Simulation summary

With PBEsol, we obtain for LuOF [R-3m] a conventional cell volume (hexagonal axes) of 220.9 Å³ and a number of atoms in the cell of 18.
With SevenNet-l3i5 (machine-learned potential), we obtain for In2Al3As4Sb [R3m] a conventional cell volume (hexagonal axes) of 822.8 Å³, a number of formula units Z of 3 and a volume per atom of 27.43 Å³.
Calculations on the lanthanum copper zinc silicide LaCuZn2Si [Imm2] with r²SCAN yield a conventional cell volume (Z = 2) of 181.9 Å³.
With LDA, we obtain for the Hf-Pt-Ni-Zn compound HfPtNiZn [F-43m] a conventional cell volume of 231.3 Å³, a number of atoms in the cell of 16 and a volume per atom of 14.46 Å³.
With PBEsol, we obtain for the Co-Cu-Ag-Sn compound Co3CuAg2Sn2 [Pmm2] a conventional cell volume of 115.9 Å³ and a number of atoms in the cell of 8.
With r²SCAN, we obtain for the lanthanum aluminum oxide LaAlO3 [Imma] a conventional cell volume of 218.1 Å³ and a number of formula units Z of 4.
Calculations on B4Sb3P [P-43m] with PBE yield a conventional cell volume (8 atoms) of 132.2 Å³.
Calculations on the Ni-Be compound Ni2Be11 [I-43m] with r²SCAN yield a conventional cell volume of 433.7 Å³, a number of formula units Z of 4 and a volume per atom of 8.340 Å³.
Calculations on KBO2 [I-42d] with PBE yield a conventional cell volume of 164.5 Å³ and a number of formula units Z of 4.
With PBEsol, we obtain for the Co-Ag-Al compound CoAgAl2 [Fm-3m] a conventional cell volume (Z = 4) of 216.0 Å³ and a volume per atom of 13.50 Å³.
With r²SCAN, we obtain for NiAs-type NiSb a conventional cell volume of 68.48 Å³ and a number of atoms in the cell of 4.
With LDA, we obtain for clausthalite (PbSe) a conventional cell volume (8 atoms) of 219.8 Å³ and a volume per atom of 27.48 Å³.